Simulation summary

With r2SCAN+rVV10, we obtain for the neutral selenium vacancy in Se3Zr (P21/m) (site 2e at 0.04 0.25 0.83, Se-rich) a formation energy of the unrelaxed defect of 1.31 eV and a ΔM_net of 0.0 Bohr magnetons.

Calculations on the neutral boron vacancy in B3Ba3InO9 (R-3) (B-rich) with r2SCAN meta-GGA yield a formation energy of the unrelaxed defect of 10.67 eV and a ΔM_net of 1 Bohr magnetons.

With r2SCAN+rVV10, we obtain for the neutral selenium vacancy in SeTa2 (P4/nmm) (Se-rich) a formation energy of the unrelaxed defect of 2.93 eV and a ΔM_net of 0.0 Bohr magnetons.

With r2SCAN meta-GGA, we obtain for a neutral Sr vacancy in SrAuSi3 (I4mm) (Sr-rich) a formation energy of the unrelaxed defect of 3.35 eV.

With r2SCAN meta-GGA, we obtain for the neutral titanium vacancy in Mg3Ni2Ti (Fd-3m) (Ti-rich) a formation energy of the unrelaxed defect of 3.10 eV.

Calculations on a neutral Rh vacancy in D019 MoRh3 (P63/mmc) (Rh-rich) with r2SCAN meta-GGA yield a formation energy of the unrelaxed defect of 2.53 eV and a ΔM_net of 0.0 Bohr magnetons.

Calculations on the neutral platinum vacancy in BPt2 (P63/mmc) (Pt-rich) with r2SCAN meta-GGA (remark: Another defect let the crystal relax to a form that is 26 meV per atom lower, so the crystal is unstable at 0 K, and these numbers are for the undistorted form) yield a formation energy of the unrelaxed defect of 1.55 eV and a ΔM_net of 0.0 Bohr magnetons.

With r2SCAN+rVV10, we obtain for a neutral Ge vacancy in Ge2Sb2Se5 (P-3m1) (Ge-rich) a formation energy of the unrelaxed defect of 0.32 eV and a ΔM_net of 0.0 Bohr magnetons.